Computed values

r2SCAN run on a-Hf0.6La0.4O1.8 gate dielectric on Ge (remark: a learned potential made the glass; this method failed its lab check) finished: volumetric mass density of the gate dielectric = 7.774 g/cm3, high-frequency dielectric constant of the insulator = 4.109
r2SCAN run on a-Be0.8Ca0.2O gate dielectric on 4H-SiC (remark: a learned potential made the glass) finished: volumetric mass density of the gate dielectric = 2.581 g/cm3, high-frequency dielectric constant of the insulator = 2.789
r2SCAN run on a-Tm2O3 gate dielectric on GaN (remark: a learned potential made the glass) finished: volumetric mass density of the gate dielectric = 8.942 g/cm3, high-frequency dielectric constant of the insulator = 3.737
r2SCAN run on a-Tb2Ti2O7 gate dielectric on GaN (remark: a learned potential made the glass) finished: volumetric mass density of the gate dielectric = 5.923 g/cm3, high-frequency dielectric constant of the insulator = 4.282